Calculated properties

| formula | symmetry | method | remark | result |
|---|---|---|---|---|
| half-Heusler NbRuSb | - | r2SCAN meta-GGA | signs depend on the cell's orientation | ions' part of the Pockels coefficient (r41) -1.15 pm/V |
| Cu<sub>3</sub>GaAl<sub>2</sub>Se<sub>6</sub> | C2 | r2SCAN meta-GGA | signs depend on the cell's orientation | ions' part of the Pockels coefficient (r61) 0.62 pm/V; ions' part of the Pockels coefficient (r43) -0.63 pm/V; ions' part of the Pockels coefficient (r12) 0.52 pm/V; ions' part of the Pockels coefficient (r32) -0.48 pm/V; ions' part of the Pockels coefficient (r52) -0.06 pm/V; ions' part of the Pockels coefficient (r63) -0.06 pm/V |
| BaCaZnAs2 | Cmc21 | r2SCAN and r2SCAN+rVV10 | signs depend on the cell's orientation | ions' part of the Pockels coefficient (r33) 2.35 pm/V; ions' part of the Pockels coefficient (r13) -0.47 pm/V; ions' part of the Pockels coefficient (r51) -0.32 pm/V; ions' part of the Pockels coefficient (r23) -0.05 pm/V; ions' part of the Pockels coefficient (r42) -0.22 pm/V |
| PdB<sub>2</sub>O<sub>4</sub> | I-42d | r2SCAN meta-GGA | signs depend on the cell's orientation | ions' part of the Pockels coefficient (r41) 0.00 pm/V; ions' part of the Pockels coefficient (r63) -0.08 pm/V |
| Mg<sub>3</sub>HgO<sub>4</sub> | Pmn2<sub>1</sub> | r2SCAN meta-GGA | signs depend on the cell's orientation | ions' part of the Pockels coefficient (r33) 2.80 pm/V; ions' part of the Pockels coefficient (r13) -0.93 pm/V; ions' part of the Pockels coefficient (r23) -0.85 pm/V; ions' part of the Pockels coefficient (r42) -0.81 pm/V; ions' part of the Pockels coefficient (r51) -0.62 pm/V |
| AgBiMo<sub>2</sub>O<sub>8</sub> | I-4 | r2SCAN meta-GGA | signs depend on the cell's orientation | ions' part of the Pockels coefficient (r51) 6.39 pm/V; ions' part of the Pockels coefficient (r63) -5.38 pm/V; ions' part of the Pockels coefficient (r41) -3.94 pm/V; ions' part of the Pockels coefficient (r13) 2.57 pm/V |
| BeSiAsP | I2<sub>1</sub>2<sub>1</sub>2<sub>1</sub> | r2SCAN meta-GGA | signs depend on the cell's orientation | ions' part of the Pockels coefficient (r63) 0.28 pm/V; ions' part of the Pockels coefficient (r41) 0.29 pm/V; ions' part of the Pockels coefficient (r52) 0.34 pm/V |
| Cu<sub>2</sub>CdSiSe<sub>4</sub> | I-42m | r2SCAN meta-GGA | signs depend on the cell's orientation | ions' part of the Pockels coefficient (r41) 0.53 pm/V; ions' part of the Pockels coefficient (r63) 0.29 pm/V |
| aluminate sodalite Sr<sub>4</sub>Al<sub>6</sub>O<sub>12</sub>S | - | r2SCAN meta-GGA | signs depend on the cell's orientation | ions' part of the Pockels coefficient (r41) 0.87 pm/V |
| TiCoBi | F-43m | r2SCAN meta-GGA | signs depend on the cell's orientation | ions' part of the Pockels coefficient (r41) -1.22 pm/V |
| SrAg<sub>2</sub>SiS<sub>4</sub> | I222 | r2SCAN meta-GGA | signs depend on the cell's orientation | ions' part of the Pockels coefficient (r52) -2.40 pm/V; ions' part of the Pockels coefficient (r41) -1.36 pm/V; ions' part of the Pockels coefficient (r63) -1.16 pm/V |
| SrCu<sub>2</sub>SiS<sub>4</sub> | I-42m | r2SCAN meta-GGA | signs depend on the cell's orientation | ions' part of the Pockels coefficient (r41) 1.63 pm/V; ions' part of the Pockels coefficient (r63) 0.66 pm/V |
| AuCN | P6mm | r2SCAN and r2SCAN+rVV10 | signs depend on the cell's orientation | ions' part of the Pockels coefficient (r51) -0.48 pm/V; ions' part of the Pockels coefficient (r13) 0.09 pm/V; ions' part of the Pockels coefficient (r33) 0.58 pm/V |
| LiAlAs<sub>2</sub>O<sub>7</sub> | C2 | r2SCAN meta-GGA | signs depend on the cell's orientation | ions' part of the Pockels coefficient (r61) -2.36 pm/V; ions' part of the Pockels coefficient (r63) 2.26 pm/V; ions' part of the Pockels coefficient (r32) -0.44 pm/V; ions' part of the Pockels coefficient (r41) 0.69 pm/V; ions' part of the Pockels coefficient (r12) -0.14 pm/V; ions' part of the Pockels coefficient (r43) 0.27 pm/V |
| Mg<sub>2</sub>VO<sub>3</sub>(PO<sub>4</sub>) | Cm | r2SCAN meta-GGA | signs depend on the cell's orientation | ions' part of the Pockels coefficient (r11) -0.75 pm/V; ions' part of the Pockels coefficient (r13) 1.10 pm/V; ions' part of the Pockels coefficient (r51) 0.30 pm/V; ions' part of the Pockels coefficient (r31) 1.52 pm/V; ions' part of the Pockels coefficient (r33) 0.02 pm/V; ions' part of the Pockels coefficient (r21) 1.22 pm/V |